Calculated properties

When tetragonal Nb3Si2(111)/orthorhombic CuSbS2(100) is calculated with r²SCAN+rVV10, the shortest distance across is 2.19 Å and the interface dipole is -0.80 eV. We ran r²SCAN+rVV10 on cubic Sc4C3(110)/monoclinic Cu2GeS3(010) and found that its shortest distance across is 1.95 Å. We ran r²SCAN+rVV10 on P-6m2 WN(0001) on P21/c Ba2TiO4(10-1) and found that its shortest distance across is 2.07 Å and its interface dipole is 3.48 eV. We ran r²SCAN+rVV10 on MAX-phase Zr2InN(0001)/hexagonal CdSe(0001)A and found that its shortest distance across is 2.66 Å and its interface dipole is 0.57 eV. When face-centered cubic Al(110)/tetragonal ZnF2(100), lattice match 3 is calculated with r²SCAN+rVV10, the shortest distance across is 1.73 Å and the interface dipole is -0.897 eV. We ran r²SCAN+rVV10 on face-centered cubic Pt(110)/L-Mg2NF(101), lattice match 3 and found that its shortest distance across is 2.19 Å and its interface dipole is 2.30 eV. When P63/mmc La(0001) on Fm-3m PbSe(111) is calculated with r²SCAN+rVV10, the shortest distance across is 2.85 Å. When L12 TmIn3(100)/tetragonal MgF2(100) is calculated with r²SCAN+rVV10, the shortest distance across is 2.19 Å and the interface dipole is -0.11 eV. When rhombohedral B13C2(01-12)/orthorhombic AlInN2(100) [wurtzite (11-20)] is calculated with r²SCAN+rVV10, the shortest distance across is 1.51 Å and the interface dipole is 0.77 eV. When hexagonal MoN(10-10)/cubic MgAl2O4(100) is calculated with r²SCAN+rVV10, the shortest distance across is 1.85 Å. We ran r²SCAN+rVV10 on rhombohedral Ti8C5(0001)/hexagonal GaN(0001)A, lattice match 2 and found that its shortest distance across is 1.94 Å and its interface dipole is -1.40 eV. When cubic ScPd3(100)/cubic SrTiO3(100) is calculated with r²SCAN+rVV10, the shortest distance across is 2.04 Å and the interface dipole is 2.82 eV. We ran r²SCAN+rVV10 on Fm-3m Pt(100) on P4/nmm CaHI(001) and found that its shortest distance across is 2.76 Å and its interface dipole is 1.60 eV. We ran r²SCAN+rVV10 on tetragonal TiAl3(001)/tetragonal AlInAs2(001) [zincblende (100)] and found that its shortest distance across is 2.53 Å and its interface dipole is 0.35 eV. When C49 ZrSi2(010)/tetragonal TlInTe2(110), lattice match 2 is calculated with r²SCAN+rVV10, the shortest distance across is 2.86 Å. When P-3m1 Ti2O(0001) on R-3m RbPrSe2(0001) is calculated with r²SCAN+rVV10, the shortest distance across is 2.87 Å and the interface dipole is 3.20 eV. We ran r²SCAN+rVV10 on fcc Ni(100)/cubic MgS(100) and found that its shortest distance across is 2.24 Å and its interface dipole is 2.25 eV. We ran r²SCAN+rVV10 on I4/mmm In(110) on P63/mmc YSF(0001) and found that its shortest distance across is 2.48 Å and its interface dipole is -0.317 eV. We ran r²SCAN+rVV10 on hexagonal Pt2Ge(10-10)/tetragonal ScVO4(101) and found that its shortest distance across is 1.97 Å and its interface dipole is 0.884 eV. We ran r²SCAN+rVV10 on Ia-3d Y3Al5O12(110) on Imma BaPbO3(121), fit 2 and found that its shortest distance across is 1.78 Å. When SiO2(100) [P4_12_12]/cubic ThO2(110) is calculated with r²SCAN+rVV10, the shortest distance across is 1.62 Å. We ran r²SCAN+rVV10 on trigonal Ag2F(01-11)/monoclinic Cu2SiS3(010) and found that its shortest distance across is 1.62 Å and its interface dipole is -0.53 eV. When P63/mmc Ti2GaN(0001) on F-43m BP(110) is calculated with r²SCAN+rVV10, the shortest distance across is 2.18 Å and the interface dipole is -0.38 eV. When F-43m BP(110) on Im-3 IrSb3(110) is calculated with r²SCAN+rVV10, the shortest distance across is 2.18 Å. When cubic C(111)/cubic Si(111) is calculated with r²SCAN+rVV10, the shortest distance across is 1.95 Å. We ran r²SCAN+rVV10 on half-Heusler TaRuSb(110)/cuprite Cu2O(110) and found that its shortest distance across is 2.03 Å. We ran r²SCAN+rVV10 on hexagonal Ti(0001)/high-temperature hexagonal BaAl2O4(0001) and found that its shortest distance across is 1.99 Å and its interface dipole is 1.85 eV. We ran r²SCAN+rVV10 on fcc Ni(100)/tetragonal WO3(001) and found that its shortest distance across is 2.02 Å and its interface dipole is -0.955 eV. We ran r²SCAN+rVV10 on hexagonal Re(10-11)/monoclinic YTaO4(001) and found that its shortest distance across is 1.99 Å and its interface dipole is 0.794 eV. When hexagonal Ti2AlC(0001)/tetragonal FeGa3(111) is calculated with r²SCAN+rVV10, the shortest distance across is 2.45 Å and the interface dipole is 0.53 eV. When Im-3m V(110) on Fm-3m Cs2GeF6(110), fit 3 is calculated with r²SCAN+rVV10, the shortest distance across is 2.15 Å and the interface dipole is 1.76 eV. When tetragonal FePt(001)/cubic ZnGa2O4(100) is calculated with r²SCAN+rVV10, the shortest distance across is 1.94 Å and the interface dipole is -0.914 eV.